Within GW (G₀W₀@HSE06), SrSbSe2F in P4/nmm is found to have a Z factor at the valence band edge of 0.71 and a quasiparticle weight at the conduction band minimum of 0.72.